DFT results

At the PBEsol+DMFT level, InPd6Y2 (P-3m1) shows an electronic heat capacity coefficient γ of 6.687 mJ/(mol K²). At the PBEsol+DMFT level, CNb2S2 (R-3m) (ε_[11-20] = +0.8%, uniaxial) shows an electronic heat capacity coefficient γ of 3.910 mJ/(mol K²). According to PBEsol+DMFT, O2PdRu (R-3m) has an electronic heat capacity coefficient γ of 11.872 mJ/(mol K²). At the PBEsol+DMFT level, a Co4Sc5Sn(1 1 0) slab (P4/mmm) (4.3 Å thick film) shows an electronic heat capacity coefficient γ of 35.69 mJ/(mol K²). At the PBEsol+DMFT level, ordered TiI1.5Br1.5 (Amm2) shows an electronic heat capacity coefficient γ of 23.348 mJ/(mol K²). According to PBEsol+DMFT, NbRh (P4/mmm) has an electronic heat capacity coefficient γ of 4.240 mJ/(mol K²). According to PBEsol+DMFT, CrRh2 (P63/mmc) (+2% biaxial strain parallel to (11-20), zero out-of-plane strain) has an electronic heat capacity coefficient γ of 7.803 mJ/(mol K²). At the PBEsol+DMFT level, Zr2NbCo2 (Immm) shows an electronic heat capacity coefficient γ of 10.810 mJ/(mol K²). At the PBEsol+DMFT level, CoGeZr2 (P21/m) shows an electronic heat capacity coefficient γ of 11.352 mJ/(mol K²). At the PBEsol+DMFT level, C2CrMoTaV (P4mm) (ε_[110] = -2%, uniaxial) shows an electronic heat capacity coefficient γ of 9.444 mJ/(mol K²). At the PBEsol+DMFT level, Ir5Ru (P4/mmm) shows an electronic heat capacity coefficient γ of 13.140 mJ/(mol K²). At the PBEsol+DMFT level, MoN3Ti2Zr6 (C2/m) shows an electronic heat capacity coefficient γ of 28.79 mJ/(mol K²). At the PBEsol+DMFT level, Sc2CrMnCSi2 (Cm) shows an electronic heat capacity coefficient γ of 11.536 mJ/(mol K²). According to PBEsol+DMFT, O4Ti2Zn (Cmcm) has an electronic heat capacity coefficient γ of 8.827 mJ/(mol K²). At the PBEsol+DMFT level, Ti2FeIr2PdAl2 (P-4m2) (+2% biaxial strain in the (001) plane) shows an electronic heat capacity coefficient γ of 24.560 mJ/(mol K²). At the PBEsol+DMFT level, HfZr2Ti3Nb3Ga3 (Cmm2) shows an electronic heat capacity coefficient γ of 36.22 mJ/(mol K²). At the PBEsol+DMFT level, AgAl3Fe2 (P4/mmm) shows an electronic heat capacity coefficient γ of 26.280 mJ/(mol K²). At the PBEsol+DMFT level, γ-MoC (P-6m2) shows an electronic heat capacity coefficient γ of 1.028 mJ/(mol K²). Experiment gives MoC (phase not stated) a Sommerfeld coefficient of 4.4 mJ/(mol K²) (nearly stoichiometric, composition closest to 1:1). At the PBEsol+DMFT level, AgCo3NbNi (R3m) shows an electronic heat capacity coefficient γ of 35.274 mJ/(mol K²). According to PBEsol+DMFT, Hf2S5SeV (Cm) (under 3 GPa) has an electronic heat capacity coefficient γ of 36.540 mJ/(mol K²). According to PBEsol+DMFT, Hf2MnOs3 (R-3m) (on the lattice of Hf2MnFe3) has an electronic heat capacity coefficient γ of 16.176 mJ/(mol K²). According to PBEsol+DMFT, CrPV (P-62m) (in the TiCrP lattice) has an electronic heat capacity coefficient γ of 10.275 mJ/(mol K²). According to PBEsol+DMFT, Pd6NiBi (P4/mmm) has an electronic heat capacity coefficient γ of 26.064 mJ/(mol K²). At the PBEsol+DMFT level, AuCo2Cu2In (P3m1) shows an electronic heat capacity coefficient γ of 49.992 mJ/(mol K²). At the PBEsol+DMFT level, Fe4V5W (P4/mmm) shows an electronic heat capacity coefficient γ of 62.10 mJ/(mol K²). At the PBEsol+DMFT level, Ti4Mo3 (Cm) shows an electronic heat capacity coefficient γ of 23.562 mJ/(mol K²). At the PBEsol+DMFT level, Co2GeSnZn2 (Amm2) shows an electronic heat capacity coefficient γ of 11.904 mJ/(mol K²). According to PBEsol+DMFT, BaNiSi2 (P21/m) has an electronic heat capacity coefficient γ of 6.740 mJ/(mol K²). According to PBEsol+DMFT, Al6Ga2Mn (P-6) has an electronic heat capacity coefficient γ of 9.441 mJ/(mol K²). According to PBEsol+DMFT, Mo3S2Se6V (Pm) has an electronic heat capacity coefficient γ of 10.15 mJ/(mol K²). According to PBEsol+DMFT, Ta3Rh (Cmcm) has an electronic heat capacity coefficient γ of 7.792 mJ/(mol K²). According to PBEsol+DMFT, As4MoNb (P2/m) (1/1 superlattice) has an electronic heat capacity coefficient γ of 5.898 mJ/(mol K²).